According to r2SCAN, a (11-20) slab of hexagonal OsNa2O4 [P-62m] (terminated by 2 Na over 2 O, from the bulk band edges) has a surface ionization energy of 3.5 eV.
According to r2SCAN, CuPdSe3 [P21/m] has an average Bader charge of Cu of 0.48 e, an average Bader charge of Pd of 0.26 e and an average Bader charge of Se of -0.25 e.
At the r2SCAN level, Sr2Ti7O16 [R-3] shows a one-dimensional rms displacement of Sr atoms at 0 K of 0.036 Å, a one-dimensional rms displacement of Ti atoms at 0 K of 0.041 Å and a one-dimensional rms displacement of O atoms at 0 K of 0.054 Å.
According to r2SCAN, PdPtCuAg [R3m] has an atomic volume of 15 Å3/atom.